orthorhombic As₂SO₆ in P2₁2₁2, No. 18, Cr_As center by r2SCAN+rVV10 with HSE06 band edges -> transition level above valence band (-1/-3) 4.66 eV, transition level below conduction band (-1/-3) 1.14 eV
orthorhombic copper mercury aluminum selenide (CuHg₂AlSe₄) in Pmn2₁, No. 31 by DFT-LDA -> calculated band gap 0.00 eV